Computed values

CsGa₃S₅ in P2₁/c, at T = 600 K by r²SCAN+rVV10 → median mean free path Λ of thermal energy carriers 12 nm, median vg of heat-carrying phonons 1.7 km s⁻¹, median phonon lifetime (heat-carrying modes) 6.9 ps
KCoO₂ in P4/nmm, at T = 300 K by r²SCAN+U → median mean free path Λ of thermal energy carriers 21 nm, median vg of heat-carrying phonons 2.9 km s⁻¹, median phonon lifetime (heat-carrying modes) 6.6 ps
MgAl₂TeO₆ in C2/c, at T = 300 K by r²SCAN → median mean free path Λ of thermal energy carriers 61 nm, median vg of heat-carrying phonons 3.4 km s⁻¹, median phonon lifetime (heat-carrying modes) 15 ps
TiRuRhAl in F4̄3m, at T = 600 K by r²SCAN → median mean free path Λ of thermal energy carriers 21 nm, median vg of heat-carrying phonons 3.2 km s⁻¹, median phonon lifetime (heat-carrying modes) 6.8 ps
LaScTeO₆ in P3̄1c, at T = 600 K by r²SCAN → median mean free path Λ of thermal energy carriers 9.3 nm, median vg of heat-carrying phonons 2.7 km s⁻¹, median phonon lifetime (heat-carrying modes) 3.5 ps
ZnGaAlO4 in Imma, at 300 K by r²SCAN → median mean free path Λ of thermal energy carriers 130 nm, median vg of heat-carrying phonons 4.2 km s⁻¹, median phonon lifetime (heat-carrying modes) 30 ps
AuSbO3 in C2/m, at 600 K by r²SCAN → median mean free path Λ of thermal energy carriers 24 nm, median vg of heat-carrying phonons 2.4 km s⁻¹, median phonon lifetime (heat-carrying modes) 11 ps
GdRuO₄ in P1̄, at T = 600 K by r²SCAN → median mean free path Λ of thermal energy carriers 13 nm, median vg of heat-carrying phonons 2.7 km s⁻¹, median phonon lifetime (heat-carrying modes) 4.1 ps
LaAlSe₂ in Pm, at T = 600 K by r²SCAN → median mean free path Λ of thermal energy carriers 14 nm, median vg of heat-carrying phonons 2.3 km s⁻¹, median phonon lifetime (heat-carrying modes) 5.8 ps
BaFe₂(SeO₃)₄ in P2/c, at T = 600 K by r²SCAN+U → median mean free path Λ of thermal energy carriers 3.1 nm, median vg of heat-carrying phonons 1.8 km s⁻¹, median phonon lifetime (heat-carrying modes) 1.9 ps
Ga₂TeSeS in Cc, at T = 300 K by r²SCAN+rVV10 → median mean free path Λ of thermal energy carriers 67 nm, median vg of heat-carrying phonons 1.8 km s⁻¹, median phonon lifetime (heat-carrying modes) 33 ps